Computed values

With DFT-r2SCAN, we obtain for Sr₃Th₂PuN₆ in C2/m a mh* (4° from a) of 0.45 m₀, an effective mass of holes in the b direction of 1.2 m₀ and a hole effective mass at 4° from the normal to the ab plane of 2.4 m₀.

With r2SCAN with hybrid band edges, we obtain for an amorphous Sc₀.₈Nb₀.₂O₁.₇/gallium nitride stack (remark: a learned potential made the glass; this method failed a lab check: barrier for electrons) a conduction band offset (Sc₀.₈Nb₀.₂O₁.₇ minus GaN) of 1.39 eV.

With r2SCAN+rVV10, we obtain for Mg₂Ni₃Si (011̄2) in R3̄m (non-spin-polarized) a WF of 4.26 eV.

With DFT-r2SCAN, we obtain for a random alloy of Sc3.75Al0.25C3 in I-43d a mixing energy of -14.3 meV per atom, an interaction parameter Ω of -0.428 eV per shared site, a crystallographic density Dx of 3.79 g/cc and a volume in excess of the Vegard's law prediction of 1.0 %.

With DFT-r2SCAN, we obtain for CeGdO2Te in I4mm a nearest-neighbour Gd–O distance of 2.29 angstrom, a nearest-neighbour Ce–O distance of 2.35 angstrom and a nearest-neighbour Gd–Te distance of 3.49 angstrom.

With AM05, we obtain for HfZrW2C4 in P2/m (remark: doubtful: it includes the strain energy of another functional's geometry) an E_form of -0.48 eV atom⁻¹.

With DFT (LDA), we obtain for Sn7C in P-43m (remark: without LO-TO splitting) a highest phonon wavenumber at q = 0 (without LO–TO splitting) of 433 cm^-1.

With RPBE, we obtain for CaLaCoNiAl₄ (001) in P2₁/m a ΔE_ads of undissociated N₂ at the RPBE level of -0.51 eV.

Calculations on scheelite-type BaMoO₄ (114) with DFT-r2SCAN yield a γ_surf of 0.53 J m-2.

Calculations on MnAg₄Au₅ in P4/mmm with DFT-r2SCAN yield a plasma energy ħω_p of 6.23 eV, a Fermi-surface rms average of vF of 9.53 ×10⁵ m/s, a ρλ of 12.6 ×10⁻¹⁶ Ω m², a minimum plasma frequency of 5.80 eV, a maximum plasma frequency of 6.44 eV and a resistivity–mean free path product along the best axis of 11.8 ×10⁻¹⁶ Ω m².

Calculations on Te vacancy in CdZn3Te4 in P-43m (in the growth that favours it most) with r2SCAN+rVV10 with HSE06 band edges yield a defect formation energy E^f for a mid-gap Fermi level of 2.07 eV.

Calculations on CaCdSe₂ in R3̄m with DFT-PBEsol yield an elastic stiffness coefficient c33 of 90.27 GPa, an elastic stiffness coefficient c44 of 27.40 GPa, a Voigt-Reuss-Hill Poisson ratio ν_VRH of 0.302, a longitudinal sound velocity vl (polycrystalline) of 4.247 km s⁻¹, a polycrystalline transverse sound velocity of 2.261 km s⁻¹ and a Debye temperature derived from elastic moduli of 261.2 K.